Calculations on Ca2Pd5Ga5 [Pmmm] with DFT (r2SCAN) yield a second-order elastic constant C11 of 212 GPa, a second-order elastic constant C12 of 82.0 GPa, a second-order elastic constant C13 of 85.4 GPa, a second-order elastic constant C22 of 150 GPa, a second-order elastic constant C23 of 64.2 GPa and a second-order elastic constant C33 of 140 GPa.